Calculations on NaSnS$_2$ (space group R$\bar{3}$m) with r2SCAN+SOC yield a cell volume V (hexagonal axes) of 263.9 Å³ and a number of formula units Z of 3.
Calculations on TaRh (space group P4/mmm) with PET-OMAD-S (machine-learned potential) yield a volume of the unit cell (Z = 1) of 30.74 Å³.
With LDA, we obtain for simple cubic tin a unit-cell volume of 27.40 Å³, a number of atoms in the cell of 1 and a volume per atom of 27.40 Å³.
With r2SCAN+rVV10, we obtain for Y$_3$GeTaCl$_5$ (space group I$\bar{4}$m2) a cell volume V (20 atoms) of 461.0 Å³.
Calculations on PbBiS$_2$F (space group P4/nmm) with r2SCAN+rVV10 yield a volume of the conventional unit cell of 224.7 Å³ and a number of atoms in the cell of 10.
With r2SCAN, we obtain for HfNb$_4$In (space group Cmmm) a volume of the conventional unit cell (Z = 2) of 234.1 Å³ and a volume per atom of 19.51 Å³.
With SevenNet-l3i5+D3(BJ) (machine-learned potential), we obtain for Cd$_2$ZnTe$_3$ (space group P3m1) a volume of the conventional unit cell (6 atoms) of 195.1 Å³.
Calculations on Ta$_6$MoW$_4$Co (space group Imm2) with PBEsol yield a unit-cell volume of 386.1 Å³ and a number of formula units Z of 2.
Calculations on EuIr2Ge2 (space group I4/mmm) with r2SCAN yield a conventional cell volume (Z = 2) of 183.4 Å³.
With PET-MAD-S 1.6 (machine-learned potential), we obtain for Mg$_2$PbZn$_2$Te$_5$ (space group R3m) a unit-cell volume (hexagonal axes, Z = 3) of 1013 Å³.
With MACE-MPA-0 (machine-learned potential), we obtain for W$_7$Co (space group Cmmm) a unit-cell volume (16 atoms) of 248.6 Å³.
Calculations on Ni3Sn (space group P63/mmc) with MACE-MPA-0 (machine-learned potential) yield a unit cell volume (8 atoms) of 103.3 Å³.
With r2SCAN+SOC, we obtain for Zr$_3$TaC (space group Pm$\bar{3}$m) a unit cell volume (Z = 1) of 94.43 Å³.
With PBE, we obtain for LuCd$_4$O(BO$_3$)$_3$ (space group Cm) a unit cell volume of 438.1 Å³ and a number of formula units Z of 2.
Calculations on Ba$_2$Pd (space group I4/mmm) with MACE-MPA-0 (machine-learned potential) yield a unit cell volume of 248.8 Å³ and a number of atoms in the cell of 6.
Calculations on ordered Rb$_{0.5}$Na$_{0.5}$MgP (space group P4mm) with SG4 yield a conventional cell volume of 147.3 Å³ and a number of atoms in the cell of 6.
Calculations on Sn$_2$ZnO$_3$ (space group P4mm) with rev-vdW-DF2 yield a unit cell volume (12 atoms) of 210.4 Å³.
With PBEsol, we obtain for rhombohedral LaFeO3 (space group R-3c) (remark: doubtful) a volume of the unit cell (hexagonal axes) of 334.5 Å³ and a number of formula units Z of 6.
Calculations on Ag$_2$CuCl$_6$ (space group P2$_1$/c) with r2SCAN+U+rVV10 yield a unit-cell volume (Z = 2) of 404.3 Å³.
With r2SCAN+SOC, we obtain for LaOs2Ga2C (space group P4/mmm) a volume of the unit cell of 96.96 Å³ and a number of formula units Z of 1.
With HSE06, we obtain for plutonium dodecaboride (PuB$_{12}$) (space group Fm$\bar{3}$m) a volume of the unit cell (Z = 4) of 413.8 Å³ and a volume per atom of 7.958 Å³.
Calculations on MgBe2Te3 (space group Cmc21) with vdW-DF3-opt2 yield a unit cell volume (Z = 4) of 616.1 Å³.
Calculations on CaLa$_2$MnO$_6$ (space group R$\bar{3}$) with optPBE-vdW yield a cell volume (hexagonal axes, Z = 3) of 400.8 Å³.
Calculations on NiV$_{11}$O$_{18}$ (space group P1) with r2SCAN yield a unit cell volume (30 atoms) of 297.6 Å³.